Task: estimate the DFT (r2SCAN) result for Zr3Pd4Bi3As in I222.
Answer: average distance from Bi to its 4 nearest neighbors 2.783 Å